Simulation summary

Within r2SCAN shifted to the HSE06 gap, Tl4CaCd3F12 in Im-3m is found to have an absorption threshold for vertical transitions at α = 10 μm⁻¹ of 5.70 eV, an absorption coefficient at 589 nm from direct transitions of 0.00 per μm and an ideal solar cell efficiency for a 0.5 μm thick absorber with direct absorption only of 0.0 %. Within r2SCAN shifted to the HSE06 gap, the potassium bismuth oxide K<sub>3</sub>BiO<sub>3</sub> in I-43m is found to have an absorption threshold for vertical transitions at α = 10 μm⁻¹ of 4.12 eV, an absorption coefficient at 589 nm from direct transitions of 0.00 per μm and an ideal solar cell efficiency for a 0.5 μm thick absorber with direct absorption only of 0.0 %.